| crystal | symmetry | theory | remark | result |
|---|---|---|---|---|
| Sn2SbS2I3 | Cmc21 | rev-vdW-DF2 | - | volume of the unit cell 1022 Å³; number of atoms in the cell 32 |
| Na2BaAg2Se3 | P4mm, #99 | r2SCAN+rVV10 | - | volume of the unit cell 198.1 Å³; number of formula units Z 1 |
| In6Al2N7Sb | Cm, #8 | PBE | - | volume of the unit cell (Z = 2) 527.7 Å³ |
| GdAuAl3 | I4mm, #107 | MACE-MPA-0 (machine-learned potential) | - | volume of the unit cell 198.1 Å³; number of formula units Z 2 |
| FeRh4AgGa2 | P4/mmm, #123 | PET-OMat-S (machine-learned potential) | - | volume of the unit cell 114.7 Å³; number of atoms in the cell 8; volume per atom 14.34 Å³ |
| PS2 | C2, #5 | vdW-DF-cx | doubtful: it relaxed to a cell whose proportions differ from the given one's by over 8% | volume of the unit cell (Z = 8) 495.2 Å³; volume per atom 20.63 Å³ |
| RbTaAs2 | R-3m, #166 | r2SCAN | - | volume of the unit cell (hexagonal axes, Z = 3) 297.6 Å³ |
| NaNi3B2 | P6222 | r2SCAN | - | volume of the unit cell (Z = 3) 180.9 Å³ |
| Hf2NbIrO8 | Cmm2, #35 | r2SCAN | - | volume of the unit cell 286.2 Å³; number of formula units Z 2 |
| KBaLaTiO5 | P4/n, #85 | r2SCAN | - | volume of the unit cell 290.3 Å³; number of formula units Z 2 |
| Ru3Sb | P63/mmc, #194 | r2SCAN | - | volume of the unit cell (8 atoms) 121.0 Å³ |
| Ru3Co | Pmm2, #25 | LDA | - | volume of the unit cell (Z = 1) 49.24 Å³; volume per atom 12.31 Å³ |
| Cs2SeF6 | Fm-3m | r2SCAN+rVV10 | - | volume of the unit cell 720.0 Å³; number of atoms in the cell 36 |
| LaAcBiI5 | C2/m, #12 | r2SCAN+D4 | - | volume of the unit cell 1303 Å³; number of formula units Z 4 |
| CdZn5 | P-62m | r2SCAN | - | volume of the unit cell 93.08 Å³; number of formula units Z 1 |
| Rb4HfS4 | I-42m | r2SCAN+rVV10 | - | volume of the unit cell 767.2 Å³; number of atoms in the cell 18 |
| PNO4 | P21/c, #14 | r2SCAN+rVV10 | - | volume of the unit cell (Z = 4) 309.4 Å³ |
| normal spinel Mg2SnO4 | Fd-3m, #227 | r2SCAN | - | volume of the unit cell 630.0 Å³; number of formula units Z 8 |
| Cr3AgSe8 | C2/m, #12 | PBEsol | - | volume of the unit cell 536.9 Å³; number of atoms in the cell 24 |
| Cs2SiAsP | Ima2, #46 | r2SCANh | - | volume of the unit cell (20 atoms) 693.5 Å³ |
| LaZnGa2 | R-3m, #166 | HSE06 | - | volume of the unit cell (hexagonal axes, 12 atoms) 263.5 Å³; volume per atom 21.96 Å³ |
| Heusler Pd2HfAl | - | r2SCAN | - | volume of the unit cell (Z = 4) 259.5 Å³ |
| Na3Li3H4At2 | C222, #21 | PET-MAD-S 1.6 (machine-learned potential) | - | volume of the unit cell 430.0 Å³; number of formula units Z 2 |
| CaFe2O4 | I41/amd, #141 | PBE | - | volume of the unit cell 344.7 Å³; number of atoms in the cell 28; volume per atom 12.31 Å³ |
| SrIn4 | Cmcm | r2SCAN | - | volume of the unit cell 568.8 Å³; number of formula units Z 4; volume per atom 28.44 Å³ |
| HfO2 | Pca21, #29 | PBE | - | volume of the unit cell 136.9 Å³; number of formula units Z 4 |
| LiUSbO6 | R3, #146 | r2SCAN | - | volume of the unit cell (hexagonal axes, 27 atoms) 342.9 Å³; volume per atom 12.70 Å³ |
| Mg3Hg2ZnS6 | P3m1 | HSE06 | - | volume of the unit cell (Z = 1) 279.9 Å³ |
| MgSn3O4 | Amm2 | rev-vdW-DF2 | - | volume of the unit cell 285.2 Å³; number of atoms in the cell 16; volume per atom 17.83 Å³ |
| Hg4Ge23 | Pm-3n, #223 | r2SCAN+rVV10 | - | volume of the unit cell 1198 Å³; number of atoms in the cell 54 |
| WMoS4 | P-6m2, #187 | optB88-vdW | - | volume of the unit cell 109.6 Å³; number of formula units Z 1; volume per atom 18.27 Å³ |
| LaPd8Ga4 | I4/mmm | r2SCAN | - | volume of the unit cell (Z = 2) 419.4 Å³; volume per atom 16.13 Å³ |